DFT results

| formula | functional | work of separation [J/m²] | shortest distance across [Å] | contact potential [eV] |
|---|---|---|---|---|
| PtCoO$_{2}$(0001)/niobium-germanium(100) interface, lattice match 3 | r2SCAN+rVV10 | 6.23 | 2.37 | 1.48 |
| PtCoO$_{2}$(11$\bar{2}$0)/titanium nitride (100) interface, lattice match 2 | r2SCAN+rVV10 | 2.22 | 2.01 | 2.07 |